DFT results

NpHfN2Te in P21/m, monoclinic; r²SCAN; avg. Bader charge (Np) 2.08 e; avg. Bader charge (Hf) 2.31 e; avg. Bader charge (N) -1.63 e; avg. Bader charge (Te) -1.12 e
Y5NS4 in I4/mmm, tetragonal; r²SCAN; avg. Bader charge (Y) 1.75 e; avg. Bader charge (N) -2.04 e; avg. Bader charge (S) -1.67 e